Calculated properties

Formula; Space group; Theory; Result
KLiF2; #15; r2SCAN+rVV10; "conventional cell volume 442.2 Å³; number of formula units Z 8"
KBrF6; #166; LDA; "conventional cell volume (hexagonal axes, Z = 3) 325.8 Å³; volume per atom 13.57 Å³"
MgZn4O5; #160; PBEsol; "conventional cell volume (hexagonal axes) 355.5 Å³; number of formula units Z 3; volume per atom 11.85 Å³"
γ-Li3PO4; -; r2SCAN+D3(BJ)-ATM; "conventional cell volume 307.7 Å³; number of formula units Z 4; volume per atom 9.615 Å³"
Ca4C3; Pc; r2SCAN; conventional cell volume (Z = 6) 936.6 Å³
pyrochlore Yb2Ti2O7; -; rVV10; "conventional cell volume 1044 Å³; number of formula units Z 8; volume per atom 11.86 Å³"
Ce3Ni4Si4; #71; r2SCAN; "conventional cell volume 377.5 Å³; number of atoms in the cell 22"
WZ GaAs; -; HSE06; "conventional cell volume 91.43 Å³; number of formula units Z 2"
KScO2; #166; PBEsol; conventional cell volume (hexagonal axes, Z = 3) 162.0 Å³
Li7FeTa8O24; #1; HSEsol; "conventional cell volume (Z = 1) 409.6 Å³; volume per atom 10.24 Å³"
W3Al; #223; r2SCAN; "conventional cell volume 122.9 Å³; number of formula units Z 2"
Ti2RhAl3; #156; HSE06; conventional cell volume (6 atoms) 95.42 Å³
NbRuPdCu; #47; PBEsol; conventional cell volume (Z = 1) 56.08 Å³
Li2Pb2Te3; #166; r2SCAN+rVV10; conventional cell volume (hexagonal axes, 21 atoms) 619.9 Å³
VWIr6; #123; r2SCAN; conventional cell volume (8 atoms) 113.3 Å³
SrZn3Ga; #107; PET-OMat-S (machine-learned potential); "conventional cell volume (10 atoms) 208.9 Å³; volume per atom 20.89 Å³"